Calculations on Ti6PtAs2 (P-62m, no. 189) with r2SCAN yield a calculated band gap of 0.00 eV.